Simulation summary

| formula | symmetry | method | result |
|---|---|---|---|
| pyrochlore Y2V2O7 | - | r2SCAN meta-GGA | unit cell volume 998.8 Å³; number of formula units Z 8; volume per atom 11.35 Å³ |
| Ag2CdSnSe3S | Cm, No. 8 | r2SCAN meta-GGA | unit cell volume (16 atoms) 433.6 Å³ |
| In7As5Sb2 | I-4m2, No. 119 | r2SCAN meta-GGA | unit-cell volume (28 atoms) 850.2 Å³; volume per atom 30.36 Å³ |
| ordered Cs2Mg0.5Cd0.5Pb | C2/m, No. 12 | SOGGA | volume of the unit cell 722.6 Å³; number of atoms in the cell 16; volume per atom 45.17 Å³ |